First-principles data

Sr2P2TeO9 (space group P-1, #2) by r2SCAN => electron effective mass for density of states calculations 2.5 mₑ, effective density of states at the conduction band edge at 300 K 1e+20 cm⁻³, energy distance from the lowest conduction band to the next 1.14 eV, valence-band hole effective mass 5.3 mₑ, valence band DOS mass 5.6 mₑ, valence band effective density of states N_v at 300 K 3.3e+20 cm⁻³
Fr2V3O8 (space group P4bm) by r²SCAN+U => electron effective mass for density of states calculations 7.1 mₑ, effective density of states at the conduction band edge at 300 K 4.7e+20 cm⁻³, energy of the next same-spin conduction band above the lowest conduction band 0.00 eV, separation between the spin-up and spin-down conduction band minima 0.05 eV, valence-band hole effective mass 7.7 mₑ, valence band DOS mass 6.3 mₑ